First-principles data

PtGe2 on diamond(111) by r²SCAN → interface energy 3.58 J/m^2
Pd2B/SiGe(110) interface by r²SCAN → interface energy 0.18 J/m^2
TaV2 on β-Ga2O3(-201) by r²SCAN → interface energy -2.00 J/m^2